Simulation summary

Compound, Symmetry, System, Method, Remark, Result
cubic SrF2, Fm-3m, at 10 GPa, SCAN, doubtful, m_h* (harmonic average over directions) 2.049 m0
RuNi, P4/mmm, -, DFT (PBEsol), -, ρλ figure of merit for c-axis transport 4.505 10⁻¹⁶ Ω m²
tungsten tetrachloride (WCl4), Cmmm, -, r2SCAN meta-GGA, -, net spin moment 0.0 μB per atom
β-Ge3N4, P63/m, -, r2SCAN meta-GGA, -, average electron effective mass 0.27 m0
Bi2CoFeO6, P4mm, -, HSE06 hybrid DFT, -, average volume per atom 13 A^3/atom
MgO, Fm-3m, -1.6% uniaxial strain along [001], DFT (PBE), -, m_h* (harmonic average over directions) 0.862 m0
Ra3BiBO3(11-20), R3m, -, r2SCAN+rVV10, -, γ_surf 0.8 J/m^2
CuGa2Ge2P5, C2, -, HSE06 hybrid DFT, -, calculated E_g^dir 1.90 eV
SnPtS2Se2, C2/m, "ultrathin sheet, 1 ML", PBE+D3(BJ), -, energy of cleavage 0.4 J/m^2
GdPdZn, P-62m, -, r2SCAN meta-GGA, -, mass per unit volume 9.18 g cm⁻³; E_compound − E_competing phases 8 meV per atom; E_coh per atom 3.91 eV/atom; density of states at the Fermi energy 0.63 per eV per atom
antifluorite Rh2As, -, -, "phonons alone in r2SCAN, at 300 K", -, r2SCAN electron mean free path at 300 K 23.1 nm
NaTlO, Cm, -, r2SCAN+rVV10, -, calculated E_g^dir 1.98 eV